Al<sub>6</sub>Fe<sub>5</sub>Mn (#65) | PBEsol | current weighted mean free path at 300 K: 5.1 nm | currents spin polarisation towards the majority: 19 %